First-principles data

orthorhombic Cs<sub>6</sub>Ni<sub>5</sub>F<sub>16</sub> (space group Cmce) | r2SCAN+U | electron DOS effective mass: 19 m_0 | N<sub>C</sub> (300 K): 2.1e+21 per cm³ | separation between the lowest conduction band and the next one of the same spin: 0.01 eV | hole density-of-states effective mass: 15 m_0 | valence-band effective DOS at room temperature: 1.4e+21 per cm³ | splitting between the top valence band and the next same-spin band: 0.00 eV
NaBiCu2O4 (space group P4/nmm) | r2SCAN meta-GGA | electron DOS effective mass: 4.4 m_0 | N<sub>C</sub> (300 K): 2.3e+20 per cm³ | separation between the lowest conduction band and the next one of the same spin: 0.00 eV | valence-band hole effective mass: 0.72 m_0 | hole density-of-states effective mass: 2.7 m_0 | valence-band effective DOS at room temperature: 1.1e+20 per cm³
Ag4O2N2S (space group Pna21) | r2SCAN meta-GGA | electron DOS effective mass: 0.56 m_0 | N<sub>C</sub> (300 K): 1.1e+19 per cm³ | energy separation between the two lowest conduction bands: 0.76 eV | valence-band hole effective mass: 1.1 m_0 | hole density-of-states effective mass: 1.1 m_0 | valence-band effective DOS at room temperature: 3e+19 per cm³
C4H2CdN2O2 (space group C2/c) | r2SCAN+rVV10 | electron DOS effective mass: 11 m_0 | N<sub>C</sub> (300 K): 9.6e+20 per cm³ | energy separation between the two lowest conduction bands: 0.00 eV | valence-band hole effective mass: 3.3 m_0 | hole density-of-states effective mass: 7.7 m_0 | valence-band effective DOS at room temperature: 5.4e+20 per cm³
monoclinic C<sub>18</sub>H<sub>32</sub>CdN<sub>6</sub>O<sub>8</sub> (space group C2) | r2SCAN+rVV10 | electron DOS effective mass: 9.2 m_0 | N<sub>C</sub> (300 K): 7e+20 per cm³ | energy separation between the two lowest conduction bands: 0.00 eV | valence-band hole effective mass: 12 m_0 | hole density-of-states effective mass: 10 m_0 | valence-band effective DOS at room temperature: 7.9e+20 per cm³
C13H16O5 (space group C2) | r2SCAN+rVV10 | electron DOS effective mass: 6.0 m_0 | N<sub>C</sub> (300 K): 3.7e+20 per cm³ | energy separation between the two lowest conduction bands: 0.10 eV | valence-band hole effective mass: 8.9 m_0 | hole density-of-states effective mass: 7.3 m_0 | valence-band effective DOS at room temperature: 4.9e+20 per cm³
rhombohedral CeV<sub>3</sub>(BO<sub>3</sub>)<sub>4</sub> (space group R32) | r2SCAN+U | electron DOS effective mass: 13 m_0 | N<sub>C</sub> (300 K): 1.2e+21 per cm³ | separation between the lowest conduction band and the next one of the same spin: 0.01 eV | hole density-of-states effective mass: 32 m_0 | valence-band effective DOS at room temperature: 4.6e+21 per cm³ | splitting between the top valence band and the next same-spin band: 0.70 eV
Ba3CdTc2O9 (space group P-3m1) | r2SCAN meta-GGA | electron DOS effective mass: 5.2 m_0 | N<sub>C</sub> (300 K): 3e+20 per cm³ | separation between the lowest conduction band and the next one of the same spin: 0.01 eV | valence-band hole effective mass: 3.6 m_0 | hole density-of-states effective mass: 8.2 m_0 | valence-band effective DOS at room temperature: 5.9e+20 per cm³
rhombohedral CoZrF6 (space group R-3) | r2SCAN+U | electron DOS effective mass: 16 m_0 | N<sub>C</sub> (300 K): 1.6e+21 per cm³ | separation between the lowest conduction band and the next one of the same spin: 0.78 eV | valence-band hole effective mass: 48 m_0 | hole density-of-states effective mass: 29 m_0 | valence-band effective DOS at room temperature: 3.8e+21 per cm³
trigonal Tl<sub>2</sub>Bi<sub>2</sub>SnS<sub>6</sub> (space group P-31m) | r2SCAN+rVV10 | electron DOS effective mass: 0.74 m_0 | N<sub>C</sub> (300 K): 1.6e+19 per cm³ | energy separation between the two lowest conduction bands: 1.45 eV | valence-band hole effective mass: 0.42 m_0 | hole density-of-states effective mass: 0.42 m_0 | valence-band effective DOS at room temperature: 6.8e+18 per cm³
cubic Ba<sub>2</sub>PmSbO<sub>6</sub> (space group Fm-3m) | r2SCAN meta-GGA | electron DOS effective mass: 0.40 m_0 | N<sub>C</sub> (300 K): 6.3e+18 per cm³ | energy separation between the two lowest conduction bands: 0.25 eV | valence-band hole effective mass: 2.4 m_0 | hole density-of-states effective mass: 7.8 m_0 | valence-band effective DOS at room temperature: 5.5e+20 per cm³
monoclinic Fr<sub>2</sub>GeB<sub>4</sub>O<sub>9</sub> (space group C2) | r2SCAN meta-GGA | electron DOS effective mass: 0.48 m_0 | N<sub>C</sub> (300 K): 8.3e+18 per cm³ | energy separation between the two lowest conduction bands: 1.81 eV | valence-band hole effective mass: 15 m_0 | hole density-of-states effective mass: 22 m_0 | valence-band effective DOS at room temperature: 2.6e+21 per cm³
Tl3VSe2S2 (space group Fmm2) | r2SCAN+rVV10 | electron DOS effective mass: 2.7 m_0 | N<sub>C</sub> (300 K): 1.1e+20 per cm³ | energy separation between the two lowest conduction bands: 0.12 eV | valence-band hole effective mass: 0.76 m_0 | hole density-of-states effective mass: 0.90 m_0 | valence-band effective DOS at room temperature: 2.2e+19 per cm³
tetragonal CuInSiTe<sub>4</sub> (space group I-4) | r2SCAN+rVV10 | electron DOS effective mass: 0.88 m_0 | N<sub>C</sub> (300 K): 2.1e+19 per cm³ | energy separation between the two lowest conduction bands: 0.00 eV | valence-band hole effective mass: 0.54 m_0 | hole density-of-states effective mass: 1.0 m_0 | valence-band effective DOS at room temperature: 2.6e+19 per cm³
triclinic C<sub>16</sub>H<sub>11</sub>N<sub>3</sub> (space group P-1) | r2SCAN+rVV10 | electron DOS effective mass: 6.9 m_0 | N<sub>C</sub> (300 K): 4.6e+20 per cm³ | energy separation between the two lowest conduction bands: 0.18 eV | valence-band hole effective mass: 4.4 m_0 | hole density-of-states effective mass: 5.1 m_0 | valence-band effective DOS at room temperature: 2.9e+20 per cm³
orthorhombic FrKAu<sub>2</sub> (space group Amm2) | r2SCAN meta-GGA | electron DOS effective mass: 0.40 m_0 | N<sub>C</sub> (300 K): 6.4e+18 per cm³ | energy separation between the two lowest conduction bands: 1.70 eV | valence-band hole effective mass: 0.49 m_0 | hole density-of-states effective mass: 0.76 m_0 | valence-band effective DOS at room temperature: 1.7e+19 per cm³